Computed values

Within r2SCAN, TaGeAs [P4/nmm] is found to have a cell volume (Z = 2) of 101.7 Å³.

Within MS1, SrRu2SiP [I4mm] is found to have a conventional cell volume (10 atoms) of 180.4 Å³ and a volume per atom of 18.04 Å³.

Within HSE06, CaMg3 [I4/mmm, no. 139] is found to have a cell volume (16 atoms) of 438.4 Å³.

Na4SeS [P4/mmm, no. 123] was studied in PBEsol, where its cell volume equals 145.5 Å³ and its number of formula units Z equals 1.

Within r2SCAN, Ba2AgGe2Si [Fmmm] is found to have a unit-cell volume of 1325 Å³, a number of formula units Z of 8 and a volume per atom of 27.61 Å³.

SnHgN2 [I-42d, no. 122] was studied in PBEsol, where its volume of the conventional unit cell equals 255.0 Å³ and its number of formula units Z equals 4.

LaH2I [R-3m, no. 166] was studied in r2SCAN+D3(BJ), where its unit-cell volume (hexagonal axes) equals 498.0 Å³ and its number of atoms in the cell equals 24.

Within r2SCAN, MnNiCa3O6 [R-3c, no. 167] (remark: not the ground state) is found to have a unit cell volume (hexagonal axes, 66 atoms) of 757.7 Å³ and a volume per atom of 11.48 Å³.

Within MS-PBEl, Al3PdY3Si2 [P-62m, no. 189] is found to have a cell volume V (Z = 1) of 175.3 Å³.

Cu2Co2TeO6 [C2/m] was studied in MACE-MPA-0 (machine-learned potential), where its cell volume (22 atoms) equals 304.9 Å³ and its volume per atom equals 13.86 Å³.

V2CeBaO8 [P-3m1, no. 164] was studied in r2SCAN, where its unit cell volume equals 214.2 Å³ and its number of formula units Z equals 1.

ReWMoS5Te [Cm, no. 8] was studied in rVV10, where its unit cell volume (18 atoms) equals 359.4 Å³ and its volume per atom equals 19.97 Å³.